Computed values

Compound  Space group  Functional  Result
titanium selenide TiSe2  P63mc  r²SCAN+rVV10  EFG tensor eigenvalue Vzz for Ti -2.26 ×10²¹ V/m²; EFG asymmetry parameter η at the Ti site 0.00; magnitude of CQ(Ti) 13.5 MHz; highest-frequency Ti NQR line 2.90 MHz
strontium lanthanum rhenium nitride SrLaReN4  P21/m  r²SCAN  EFG tensor eigenvalue Vzz for Sr -6.03 ×10²¹ V/m²; EFG asymmetry parameter η at the Sr site 0.06; magnitude of CQ(Sr) 44.5 MHz; highest-frequency Sr NQR line 7.41 MHz; EFG tensor eigenvalue Vzz for La -12.6 ×10²¹ V/m²; EFG asymmetry parameter η at the La site 0.99
Co6NiAs4  P-6m2  r²SCAN  EFG tensor eigenvalue Vzz for Ni 4.53 ×10²¹ V/m²; EFG asymmetry parameter η at the Ni site 0.00; magnitude of CQ(Ni) 17.7 MHz; highest-frequency Ni NQR line 8.87 MHz
Hf4In2CN  P-3m1  r²SCAN  EFG tensor eigenvalue Vzz for N -0.46 ×10²¹ V/m²; EFG asymmetry parameter η at the N site 0.00; magnitude of CQ(N) 0.227 MHz; highest-frequency N NQR line 0.170 MHz
iron gallium silicide Fe2GaSi  P4/mmm  r²SCAN  EFG tensor eigenvalue Vzz for Si -0.59 ×10²¹ V/m²; EFG asymmetry parameter η at the Si site 0.00
ordered Rh2ZnSn0.5Si0.5  P4/mmm  r²SCAN  EFG tensor eigenvalue Vzz for Rh 2.55 ×10²¹ V/m²; EFG asymmetry parameter η at the Rh site 0.37; EFG tensor eigenvalue Vzz for Sn -6.57 ×10²¹ V/m²; EFG asymmetry parameter η at the Sn site 0.00; EFG tensor eigenvalue Vzz for Si -0.57 ×10²¹ V/m²; EFG asymmetry parameter η at the Si site 0.00
zirconium zinc tin carbide Zr4ZnSnC2  P-6m2  r²SCAN  EFG tensor eigenvalue Vzz for Zn -11.6 ×10²¹ V/m²; EFG asymmetry parameter η at the Zn site 0.00; magnitude of CQ(Zn) 34.2 MHz; highest-frequency Zn NQR line 10.2 MHz; EFG tensor eigenvalue Vzz for Sn -32.3 ×10²¹ V/m²; EFG asymmetry parameter η at the Sn site 0.00
AuSbSe  Cm  r²SCAN+rVV10  EFG tensor eigenvalue Vzz for Sb 22.0 ×10²¹ V/m²; EFG asymmetry parameter η at the Sb site 0.00; magnitude of CQ(Sb) 289 MHz; highest-frequency Sb NQR line 86.6 MHz; EFG tensor eigenvalue Vzz for Se 11.7 ×10²¹ V/m²; EFG asymmetry parameter η at the Se site 0.53
erbium manganese germanide ErMn2Ge2  I4/mmm  r²SCAN  EFG tensor eigenvalue Vzz for Mn -0.22 ×10²¹ V/m²; EFG asymmetry parameter η at the Mn site 0.06; magnitude of CQ(Mn) 1.79 MHz; highest-frequency Mn NQR line 0.536 MHz; EFG tensor eigenvalue Vzz for Ge 8.65 ×10²¹ V/m²; EFG asymmetry parameter η at the Ge site 0.00
MnRhGeO6  P42nm  r²SCAN+U  EFG tensor eigenvalue Vzz for Mn 1.48 ×10²¹ V/m²; EFG asymmetry parameter η at the Mn site 0.60; magnitude of CQ(Mn) 11.8 MHz; highest-frequency Mn NQR line 3.34 MHz; EFG tensor eigenvalue Vzz for Rh -13.9 ×10²¹ V/m²; EFG asymmetry parameter η at the Rh site 0.17
SrAg2MnV2O8  C2/c  r²SCAN+U  EFG tensor eigenvalue Vzz for Mn 2.78 ×10²¹ V/m²; EFG asymmetry parameter η at the Mn site 0.64; magnitude of CQ(Mn) 22.2 MHz; highest-frequency Mn NQR line 6.22 MHz; EFG tensor eigenvalue Vzz for V 1.60 ×10²¹ V/m²; EFG asymmetry parameter η at the V site 0.57
cesium mercury zinc bromide Cs2HgZn2Br6  P-1  r²SCAN+rVV10  EFG tensor eigenvalue Vzz for Cs -3.15 ×10²¹ V/m²; EFG asymmetry parameter η at the Cs site 0.22; magnitude of CQ(Cs) 0.261 MHz; highest-frequency Cs NQR line 0.056 MHz; EFG tensor eigenvalue Vzz for Zn -5.16 ×10²¹ V/m²; EFG asymmetry parameter η at the Zn site 0.82
intermetallic Mg2Rh4GaSn  P4/mmm  r²SCAN  EFG tensor eigenvalue Vzz for Rh -1.22 ×10²¹ V/m²; EFG asymmetry parameter η at the Rh site 0.59; EFG tensor eigenvalue Vzz for Ga -0.27 ×10²¹ V/m²; EFG asymmetry parameter η at the Ga site 0.00; magnitude of CQ(Ga) 1.14 MHz; highest-frequency Ga NQR line 0.568 MHz
HfNi9Sn2  P4/mmm  r²SCAN  EFG tensor eigenvalue Vzz for Hf 4.93 ×10²¹ V/m²; EFG asymmetry parameter η at the Hf site 0.00; magnitude of CQ(Hf) 402 MHz; highest-frequency Hf NQR line 86.1 MHz; EFG tensor eigenvalue Vzz for Sn 0.63 ×10²¹ V/m²; EFG asymmetry parameter η at the Sn site 0.00
calcium silver fluoride CaAg2F8  P4/mcc  r²SCAN  EFG tensor eigenvalue Vzz for Ag -21.6 ×10²¹ V/m²; EFG asymmetry parameter η at the Ag site 0.12; EFG tensor eigenvalue Vzz for Ca 0.36 ×10²¹ V/m²; EFG asymmetry parameter η at the Ca site 0.00; magnitude of CQ(Ca) 0.358 MHz; highest-frequency Ca NQR line 0.077 MHz
cobalt chromium telluride CoCr3Te8  C2/m  r²SCAN+rVV10  EFG tensor eigenvalue Vzz for Co 0.73 ×10²¹ V/m²; EFG asymmetry parameter η at the Co site 0.15; magnitude of CQ(Co) 7.40 MHz; highest-frequency Co NQR line 1.58 MHz
lanthanum rhodium arsenide LaRh4As3  P4/mmm  r²SCAN  EFG tensor eigenvalue Vzz for La -3.01 ×10²¹ V/m²; EFG asymmetry parameter η at the La site 0.00; magnitude of CQ(La) 15.0 MHz; highest-frequency La NQR line 3.22 MHz; EFG tensor eigenvalue Vzz for Rh -0.51 ×10²¹ V/m²; EFG asymmetry parameter η at the Rh site 0.92
Ra2VSi2O8  P4bm  r²SCAN+U  EFG tensor eigenvalue Vzz for Si 2.91 ×10²¹ V/m²; EFG asymmetry parameter η at the Si site 0.88
Ag3TaTe4  P-43m  r²SCAN+rVV10  EFG tensor eigenvalue Vzz for Ag -4.11 ×10²¹ V/m²; EFG asymmetry parameter η at the Ag site 0.00; EFG tensor eigenvalue Vzz for Ta 0.00 ×10²¹ V/m²; EFG tensor eigenvalue Vzz for Te -6.58 ×10²¹ V/m²; EFG asymmetry parameter η at the Te site 0.00
intermetallic NbVMoRu  P4mm  r²SCAN  EFG tensor eigenvalue Vzz for Ru -4.54 ×10²¹ V/m²; EFG asymmetry parameter η at the Ru site 0.00; magnitude of CQ(Ru) 50.5 MHz; highest-frequency Ru NQR line 15.2 MHz
intermetallic CaPdGa  P-62m  r²SCAN  EFG tensor eigenvalue Vzz for Ca -1.27 ×10²¹ V/m²; EFG asymmetry parameter η at the Ca site 0.92; magnitude of CQ(Ca) 1.25 MHz; highest-frequency Ca NQR line 0.243 MHz; EFG tensor eigenvalue Vzz for Ga -2.60 ×10²¹ V/m²; EFG asymmetry parameter η at the Ga site 0.94
intermetallic Sc2RuCuGa4  Amm2  r²SCAN  EFG tensor eigenvalue Vzz for Ru -2.58 ×10²¹ V/m²; EFG asymmetry parameter η at the Ru site 0.41; magnitude of CQ(Ru) 28.7 MHz; highest-frequency Ru NQR line 8.33 MHz; EFG tensor eigenvalue Vzz for Cu 3.58 ×10²¹ V/m²; EFG asymmetry parameter η at the Cu site 0.32
silver phosphide AgP15  P-1  r²SCAN+rVV10  EFG tensor eigenvalue Vzz for Ag -7.42 ×10²¹ V/m²; EFG asymmetry parameter η at the Ag site 0.55
intermetallic VPd5  Amm2  r²SCAN  EFG tensor eigenvalue Vzz for V -1.85 ×10²¹ V/m²; EFG asymmetry parameter η at the V site 0.82; magnitude of CQ(V) 2.32 MHz; highest-frequency V NQR line 0.462 MHz